| crystal | symmetry | case | functional | result |
|---|---|---|---|---|
| SrRh₂Cu₃ | P6/mmm, hexagonal | element: Sr | PBEsol, harmonic | ω_upper/ω_lower for the first phonon band gap (PBEsol, 1 if none) 1; PBEsol zero-point energy 28.9 meV per atom; vibrational entropy at 298 K (PBEsol) 208.8 J/(mol K); vibrational heat capacity at 298 K from PBEsol harmonic phonon calculations 142.2 J/(mol K); Sr-projected mean phonon frequency from PBEsol 123 cm⁻¹; DFT-PBEsol per-axis ⟨u²⟩^(1/2) of Sr at T = 298 K 0.092 Å |
| YPdP | P6₃/mmc, hexagonal | at: A | PBEsol, harmonic | ω_upper/ω_lower for the first phonon band gap (PBEsol, 1 if none) 1.51; PBEsol zero-point energy 31.9 meV per atom; vibrational entropy at 298 K (PBEsol) 102.3 J/(mol K); lowest PBEsol phonon frequency at the A point (negative if imaginary) 57 cm⁻¹ |